Calculated properties

DFT (PBEsol) predicts that SrGa2Se2Te2 [Cccm, orthorhombic] has a unit-cell volume of 820.0 Å³ and a number of formula units Z of 4.
GFN1-xTB (tight binding) gives ordered GaAs0.75P0.25 [P-43m, cubic] a unit-cell volume of 188.7 Å³, a number of atoms in the cell of 8 and a volume per atom of 23.59 Å³.
optB88-vdW predicts that NaAg2PS4 [I-42m, tetragonal] has a unit-cell volume (16 atoms) of 366.8 Å³.
DFT (PBEsol) gives Ge4Si3 [R3m] a unit-cell volume (hexagonal axes, 42 atoms) of 903.0 Å³ and a volume per atom of 21.50 Å³.